Calculated properties

When Mn2Ga2S5 (P-3m1) is calculated with r2SCAN+rVV10 (remark: not the ground state), the cell volume is 179.1 Å³ and the number of atoms in the cell is 9.
When Ge3 Nb2 Si1 V6 (C2) is calculated with MACE-MPA-0 (machine-learned potential), the cell volume is 352.9 Å³ and the number of formula units Z is 2.
When CaNb2O6 (Pbcn) is calculated with r²SCAN, the cell volume is 452.5 Å³ and the number of atoms in the cell is 36.
We ran SevenNet-l3i5 (machine-learned potential) on O5 Pb3 Ti1 (I4/mcm) and found that its cell volume is 586.3 Å³ and its number of formula units Z is 4.
When Sc3InGaN5 (Imm2) is calculated with r²SCAN, the cell volume is 225.3 Å³ and the number of formula units Z is 2.
We ran GGA-PBEsol on ordered MgS0.5Se0.25Te0.25 (Cmmm) and found that its cell volume (16 atoms) is 324.3 Å³.
When ordered Cd0.5Zn0.5S (P3m1) is calculated with GGA-PBE, the cell volume is 92.87 Å³ and the number of atoms in the cell is 4.
We ran r²SCAN on BaHfP2 (C2/m) and found that its cell volume (8 atoms) is 196.5 Å³ and its volume per atom is 24.57 Å³.
We ran MACE-MPA-0+D3(BJ) (machine-learned potential) on Hf2TiSnS8 (Cm) and found that its cell volume (Z = 2) is 505.1 Å³ and its volume per atom is 21.05 Å³.
When Ag3 F1 O4 S1 (P-43m) is calculated with r²SCAN, the cell volume is 124.1 Å³, the number of formula units Z is 1 and the volume per atom is 13.79 Å³.
We ran GGA-PBEsol on Ga1 In2 Se1 Te2 (P3m1) and found that its cell volume is 156.8 Å³ and its number of atoms in the cell is 6.
We ran MS0 on B2 LaSb and found that its cell volume (2 atoms) is 60.97 Å³.
When Fe3 Pd1 (Fm-3m) is calculated with MEAM (force field), the cell volume is 197.3 Å³, the number of atoms in the cell is 16 and the volume per atom is 12.33 Å³.
When B2 W3 (Fddd) is calculated with r²SCAN, the cell volume is 953.6 Å³ and the number of atoms in the cell is 80.
We ran r²SCAN on Ac4 Cd1 Mg3 (P4/mmm) and found that its cell volume is 279.2 Å³, its number of formula units Z is 1 and its volume per atom is 34.90 Å³.
We ran r2SCAN+U+rVV10 on Ni1 O1 (Fm-3m) and found that its cell volume (Z = 4) is 72.48 Å³.
We ran GFN1-xTB (tight binding) on ordered In0.5Ga0.5N (R-3m) and found that its cell volume (hexagonal axes) is 151.1 Å³, its number of atoms in the cell is 12 and its volume per atom is 12.59 Å³.
We ran HSE06+D3(BJ) on S8 Ta2 Ti1 W1 (P2/m) and found that its cell volume is 209.9 Å³, its number of formula units Z is 1 and its volume per atom is 17.49 Å³.
When ordered Rb0.5Na0.5MgAs (P4mm) is calculated with HSE, the cell volume is 163.0 Å³ and the number of atoms in the cell is 6.
We ran DFT-LDA on ordered In0.5Ga0.5S (Pmn21) and found that its cell volume is 166.2 Å³ and its number of atoms in the cell is 8.
When B1 Br1 Ca2 N2 (R-3m) is calculated with GGA-PBE, the cell volume (hexagonal axes) is 340.2 Å³, the number of atoms in the cell is 18 and the volume per atom is 18.90 Å³.
We ran GGA-PBE on base-centered orthorhombic (BCO) NiTi and found that its cell volume is 110.4 Å³ and its number of formula units Z is 4.
When TlPb2BiO4 (Pmn21) is calculated with r2SCAN+rVV10, the cell volume (Z = 2) is 311.5 Å³ and the volume per atom is 19.47 Å³.
When Bi1 Li6 O8 Ta1 (Fmm2) is calculated with MACE-MPA-0 (machine-learned potential), the cell volume (Z = 8) is 1314 Å³ and the volume per atom is 10.26 Å³.